First-principles data

- Sc2HfS4 (Cmmm, No. 65): MACE-MPA-0 (machine-learned potential) lowest zone-centre optic mode frequency (negative when imaginary) 80.80 cm-1
- Nb5Fe (P4/mmm, No. 123): PET-OMat-S (machine-learned potential) average volume per atom 17.1 A^3/atom
- BaAlH5 (Pna21), electrons: r²SCAN with spin–orbit coupling maximum PF/τ at 300 K 26 ×10¹⁰ W/(m K² s), maximum PF/τ at 600 K 51 ×10¹⁰ W/(m K² s), maximum PF/τ at 900 K 63 ×10¹⁰ W/(m K² s)
- NbCo4Ga3 (I4/mmm, No. 139): rSCAN theoretical band gap 0.00 eV